Computed values

LiCuCO3 [P21/c], interstitial H, in the growth that favours it most; r²SCAN with HSE06 band edges; defect formation energy of the +1 charge state for EF at the valence band edge: 0.61 eV; defect formation energy of the 0 charge state for EF at the valence band edge: 1.50 eV; defect formation energy of the -1 charge state for EF at the valence band edge: 3.52 eV
In2Ti2O7 [C2/m, monoclinic]; r2SCAN meta-GGA; pressure derivative of the highest mode frequency: 6.2 cm-1/GPa; mode gamma of the highest-energy phonon: 0.97; γ_min for phonon modes with ω ≥ 50 cm-1: -3.4; incompressibility: 138 GPa
Sc2Ge2S5 [P-3m1]; r²SCAN+rVV10; volume: 20.6 Å3/atom
Mn3Fe9O16 [P2]; r²SCAN+U; crystal density: 5.02 g cm⁻³; energy above the lowest-energy combination of other phases: 15 meV per atom
LuI2 [P-3m1, trigonal]; r²SCAN+D4; E_exfol: 11.9 meV/Å²
Li2Fe(SO4)2 [P21/c]; r²SCAN+U; magnetic moment per atom: 0.00 μB/atom
LaPtGe3 [P2/m]; r2SCAN meta-GGA; interband imaginary permittivity ε″ at 0.5 eV: 47; interband imaginary permittivity ε″ at 0.75 eV: 37; interband imaginary permittivity ε″ at 1 eV: 24; interband imaginary permittivity ε″ at 1.25 eV: 21; interband imaginary permittivity ε″ at 1.5 eV: 21; interband imaginary permittivity ε″ at 2 eV: 18
dialuminum trisulfide [Fddd, orthorhombic]; r2SCAN meta-GGA; mean Bader atomic volume of aluminum: 4.7 Å^3; mean Bader atomic volume of sulfur: 26.7 Å^3
Mg4ZnSSe4 [P1, triclinic], under uniaxial strain of -2% in the [001] direction; r2SCAN meta-GGA; me*: 0.21 m_e
α-niobium(IV) oxide (101) surface [I41/a, tetragonal]; r2SCAN meta-GGA (remark: perhaps lowered by a distortion); surface formation energy: 1.29 J m⁻²
In2SbSe5 [Pm, monoclinic]; r²SCAN+rVV10; formation energy from the elements: -0.48 eV atom⁻¹
MgMnO3 [Pnma]; r²SCAN+U; per-atom electron population of the occupied Mn(3d) states: 4.8; Mn 3d-band center vs. VBM (occupied states): -3.89 eV; per-atom electron population of the occupied O(2p) states: 5.1; O 2p-band center vs. VBM (occupied states): -2.63 eV
CuTiSe2 [P3m1, trigonal]; r²SCAN+rVV10; formation energy from the elements: -0.84 eV atom⁻¹
Na2LiRuF6 [P21/c]; r2SCAN meta-GGA; b-axis hole mass mh,b: 16 m_e
Ba2MgBiSb [Cmc21, orthorhombic], K on the Ba site, at (0, 0.2, 0.32) on Wyckoff site 4a, growth optimized to form this defect; r²SCAN+rVV10 with HSE06 band edges; defect formation energy of the 0 charge state for EF at the valence band edge: 1.07 eV; defect formation energy of the -1 charge state for EF at the valence band edge: 1.09 eV
dhcp iron(I) hydride [P63/mmc, hexagonal]; r2SCAN meta-GGA; mean Bader atomic volume of iron: 10.1 Å^3; mean Bader atomic volume of hydrogen: 3.6 Å^3
HfVSi2O7 [C2]; r²SCAN+U shifted to the HSE06 gap; long-wavelength refractive index: 1.79; optical permittivity ε_opt: 3.21; real refractive index (589 nm): 1.82; Δn (long-wavelength limit): 0.050; birefringence at 589 nm: 0.056; Abbe coefficient: 43
CaAu10Al2 [Fmmm, orthorhombic]; r2SCAN meta-GGA; computed Eg: 0.00 eV
Ba4PdBi8 [Pmm2, orthorhombic]; r²SCAN+rVV10; DOS at the Fermi level: 0.39 per eV per atom
Y2CuGe [Amm2, orthorhombic]; r2SCAN meta-GGA; mean Bader atomic volume of yttrium: 17.2 Å^3; mean Bader atomic volume of copper: 25.9 Å^3; mean Bader atomic volume of germanium: 29.9 Å^3
MnPt6Cu5 [P2/m, monoclinic]; r2SCAN meta-GGA; magnitude of the Mn spin magnetic moment with spin-orbit coupling: 3.90 μ_B
Gd2MgIrO6 [P21/c]; r2SCAN meta-GGA; mean Bader atomic volume of gadolinium: 13.9 Å^3; mean Bader atomic volume of magnesium: 4.4 Å^3; mean Bader atomic volume of iridium: 11.9 Å^3; mean Bader atomic volume of oxygen: 12.1 Å^3
HfZr2Ru3Co3Al3 [Imm2, orthorhombic]; DFT-LDA (remark: doubtful: it includes the strain energy of another functional's geometry); formation energy from the elements: -0.66 eV atom⁻¹
Cu2CdSnTe3S [Cm, monoclinic], Co on the Sn site; r²SCAN+rVV10 with HSE06 band edges (remark: further charges may be stable); unpaired electron count at charge 0: 3; unpaired electron count at charge -1: 4; unpaired electron count at charge -2: 3
Mg2Hf3Zr2 [Cmmm]; r2SCAN meta-GGA; ρλ along the worst axis: 34.8 ×10⁻¹⁶ Ω m²
CrMn2SnN [P4/mmm, tetragonal]; r2SCAN meta-GGA; interband imaginary permittivity ε″ at 0.5 eV: 52; interband imaginary permittivity ε″ at 0.75 eV: 47; interband imaginary permittivity ε″ at 1 eV: 36; interband imaginary permittivity ε″ at 1.25 eV: 22; interband imaginary permittivity ε″ at 1.5 eV: 26; interband imaginary permittivity ε″ at 2 eV: 21
tantalum oxide nitride [I41md, tetragonal], temp. 600 K; r2SCAN meta-GGA; κL,a: 7.3 W/(m·K); lattice thermal conductivity along the b axis: 7.3 W/(m·K); κL along c: 3.1 W/(m·K)
CoPd2F9 [C2, monoclinic]; r²SCAN+U (remark: has imaginary modes; may be too low, without LO-TO splitting); upper limit of the phonon spectrum: 598 cm^-1
tin(IV) oxide [Pnma, orthorhombic]; r2SCAN meta-GGA; shear modulus: 53 GPa; tensile modulus: 129 GPa; vs observed: SnO2 (P42/mnm): Young's modulus 263 GPa (298 K); SnO2 (rutile, P42/mnm): shear modulus 101.8 GPa
GaSb(110) covered by ZnSnAs2(110); r²SCAN+rVV10; W_sep: 1.45 J m⁻²; distance between the closest film and substrate atoms: 2.45 angstrom; interface dipole potential step: 0.17 eV
monoclinic Lu2O3 [C2/m]; r2SCAN meta-GGA; band gap pressure coefficient: -0.5 meV/GPa; computed dE_g/d ln V: 0.09 eV; bulk modulus under hydrostatic loading: 169 GPa; vs observed: Lu2O3 (Mn2O3 type, Ia-3): bulk modulus 139.74 GPa (polycrystal, 293 K, adiabatic, 96% dense, resonance)
CsCd4As3 [P4/mmm, tetragonal]; r²SCAN+rVV10; formation energy from the elements: -0.36 eV atom⁻¹